First-principles data

r2SCAN meta-GGA predicts that CaNi3PdB (calcium nickel palladium boride) (P6/mmm, #191) has a free-carrier plasma energy without interband screening of 3.60 eV, a smallest principal value of unscreened ħω_p of 3.41 eV, a lowest volume plasmon energy E_p of 8.61 eV, a LSPR quality factor −ε′/ε″ (λ = 633 nm) of 0.17, a solar absorptance of an opaque sample of 41 % and a light transmittance τ_v of a 10 nm layer of 27 %.
r2SCAN meta-GGA predicts that hafnium digermanide (HfGe2) (Fddd, #70) has a free-carrier plasma energy without interband screening of 5.97 eV, a smallest principal value of unscreened ħω_p of 5.73 eV, a lowest volume plasmon energy E_p of 18.38 eV, a solar absorptance of an opaque sample of 39 %, a light transmittance τ_v of a 10 nm layer of 19 % and a bandwidth of hyperbolic dispersion of 0.00 eV.
r2SCAN meta-GGA predicts that the Sc-Pd-Zn compound ScPd2Zn3 (P6/mmm, #191) has a free-carrier plasma energy without interband screening of 6.09 eV, a smallest principal value of unscreened ħω_p of 5.41 eV, a lowest volume plasmon energy E_p of 11.86 eV, a LSPR quality factor −ε′/ε″ (λ = 633 nm) of 0.58, a solar absorptance of an opaque sample of 35 % and a light transmittance τ_v of a 10 nm layer of 40 %.
r2SCAN meta-GGA predicts that the Ba-Sn-Bi compound BaSn4Bi (Immm, #71) has a free-carrier plasma energy without interband screening of 6.07 eV, a smallest principal value of unscreened ħω_p of 3.74 eV, a lowest volume plasmon energy E_p of 11.46 eV, a LSPR quality factor −ε′/ε″ (λ = 633 nm) of 0.73, a solar absorptance of an opaque sample of 28 % and a light transmittance τ_v of a 10 nm layer of 23 %.
r2SCAN meta-GGA gives Ti5Mn (P4/mmm) a free-carrier plasma energy without interband screening of 2.98 eV, a smallest principal value of unscreened ħω_p of 2.27 eV, a lowest volume plasmon energy E_p of 17.11 eV, a solar absorptance of an opaque sample of 42 %, a light transmittance τ_v of a 10 nm layer of 21 % and a bandwidth of hyperbolic dispersion of 0.00 eV.
r2SCAN meta-GGA predicts that the Ca-Pd-Ga-Al compound Ca2Pd2GaAl (Ibam, #72) has a free-carrier plasma energy without interband screening of 5.04 eV, a smallest principal value of unscreened ħω_p of 2.59 eV, a lowest volume plasmon energy E_p of 11.33 eV, a LSPR quality factor −ε′/ε″ (λ = 633 nm) of 0.45, a solar absorptance of an opaque sample of 29 % and a light transmittance τ_v of a 10 nm layer of 33 %.
r2SCAN meta-GGA gives Zr4InGe7 (zirconium indium germanide) (I-4m2, #119) a free-carrier plasma energy without interband screening of 2.81 eV, a smallest principal value of unscreened ħω_p of 1.86 eV, a lowest volume plasmon energy E_p of 17.15 eV, a solar absorptance of an opaque sample of 42 %, a light transmittance τ_v of a 10 nm layer of 15 % and a bandwidth of hyperbolic dispersion of 0.00 eV.
r2SCAN meta-GGA predicts that the Ca-Cu-Cd compound Ca5Cu2Cd (I4/mcm, #140) has a free-carrier plasma energy without interband screening of 3.24 eV, a smallest principal value of unscreened ħω_p of 2.97 eV, a lowest volume plasmon energy E_p of 8.82 eV, a LSPR quality factor −ε′/ε″ (λ = 633 nm) of 1.4, a solar absorptance of an opaque sample of 28 % and a light transmittance τ_v of a 10 nm layer of 49 %.